zinc nickel fluoride (ZnNi3F8) (R-3, No. 148); r2SCAN+U; B_0: 137 GPa
calcium chromium tantalum oxide (Ca2CrTaO6) (I4/m, No. 87); r2SCAN+U; maximum local spin magnetic moment μ_spin within a sphere: 2.37 μB